Calculated properties

La3Pt4Zn4 (space group Immm) by DFT (r2SCAN) → atomic volume 20 Å3/atom
InP by DFT (PBEsol) → calculated width of the largest electronic gap close to EF 0.570 eV, calculated occupied-unoccupied gap 0.570 eV [observed: band gap 1.35 eV (cubic (-43m))]